First-principles data

At the DFT (r2SCAN) level, Y4ZnSn3 [Pmm2, No. 25] shows a net spin moment (with spin-orbit coupling) of 0.65 μB per formula unit.
According to r2SCAN+rVV10, Tl5Os2Br12 [P-1] has a net spin moment (with spin-orbit coupling) of 0.70 μB per formula unit.